First-principles data

At the DFT (r2SCAN) level, orthorhombic Sr2ScGaO5 shows a max. thickness-shear k² of 3.2 %, a highest e_31,f under substrate clamping of 1.00 C m⁻² and a max. energy harvesting FoM of 5.4 GPa.
According to r2SCAN+U and HSE06, NaLaCoWO6 (#4) has a max. thickness-shear k² of 1.3 %, a highest e_31,f under substrate clamping of 0.38 C m⁻² and a max. energy harvesting FoM of 0.68 GPa.
At the r2SCAN+rVV10 and r2SCAN level, ordered Sn0.25Ge0.75S (#6) shows a max. thickness-shear k² of 1.8 %, a highest e_31,f under substrate clamping of 0.28 C m⁻² and a max. energy harvesting FoM of 0.39 GPa.
According to r2SCAN+U and HSE06, FeRhTeO6 (#102) has a max. thickness-shear k² of 1.4 %, a highest e_31,f under substrate clamping of 0.56 C m⁻² and a max. energy harvesting FoM of 2.7 GPa.